DFT results

With r2SCAN+rVV10, we obtain for rhombohedral lead(II) zirconate (R-3) a rms displacement along one axis at 0 K (Pb) of 0.034 Å, a rms displacement along one axis at 0 K (Zr) of 0.037 Å and a rms displacement along one axis at 0 K (O) of 0.061 Å.
Calculations on BaC2O4·2H2O (P21/c) with r2SCAN+rVV10 yield a bulk modulus of 44 GPa.
With r2SCAN+rVV10, we obtain for Mg3InBi (P-1) a plasma frequency of 4.97 eV, a rms Fermi velocity of 7.78 ×10⁵ m/s, a resistivity times mean free path of 16.6 ×10⁻¹⁶ Ω m², a lowest plasma frequency of 4.22 eV, a highest plasma frequency of 5.55 eV and a resistivity times mean free path along best axis of 14.0 ×10⁻¹⁶ Ω m².
Calculations on tetragonal Fe2Co intermetallic (I4/mmm) with r2SCAN+SOC yield a density of states within about 0.2 eV of the Fermi level of 0.381 states/eV per atom, a largest spin moment on one atom of 2.807 μB and a largest orbital moment on one atom, in size of 0.060 μB.
With r2SCAN, we obtain for monoclinic Ag6ZnAl5 intermetallic (C2/m) a reflectance (450 nm) of 71 %, a reflectance (550 nm) of 75 %, a reflectance (633 nm) of 75 % and a reflectance (650 nm) of 75 %.
Calculations on orthorhombic Er2Ni2Al intermetallic (Immm) with r2SCAN yield an elastic constant (C11) of 170 GPa, an elastic constant (C12) of 70.6 GPa, an elastic constant (C13) of 85.6 GPa, an elastic constant (C22) of 178 GPa, an elastic constant (C23) of 58.2 GPa and an elastic constant (C33) of 147 GPa.
With HSE06, we obtain for monoclinic rubidium barium mercury sulfide (Rb2BaHg2S4) (C2/m) a calculated least direct gap of 2.09 eV, a calculated band gap with spin-orbit coupling of 2.07 eV and a calculated least direct gap with spin-orbit coupling of 2.07 eV.
With HSE06 with spin–orbit coupling, we obtain for electrons in orthorhombic strontium zinc oxide (Sr3ZnO4) (Cmmm) a highest power factor over relaxation time (300 K) of 2.4 ×10¹⁰ W/(m K² s), a highest power factor over relaxation time (600 K) of 6.6 ×10¹⁰ W/(m K² s) and a highest power factor over relaxation time (900 K) of 12 ×10¹⁰ W/(m K² s).
With r2SCAN, we obtain for RbLiFeSe2 (I-4m2) a formation energy of -1.1 eV per atom.
With r2SCAN, we obtain for cubic nickel indium chromium selenide (NiInCr4Se8) (F-43m) (at 300 K) a median free path (heat carriers) of 95 nm, a median speed (heat carriers) of 2.2 km/s and a median lifetime (heat carriers) of 32 ps.
With r2SCAN+rVV10, we obtain for B2 PrMg(100)/fcc Cu(100) a work of separation of 2.33 J/m², a shortest distance across of 2.78 Å and a contact potential of -1.99 eV.
With r2SCAN+rVV10, we obtain for monoclinic K2TaBr2Cl4 (C2/m) a distance to the next valence band of its spin of 2.68 eV.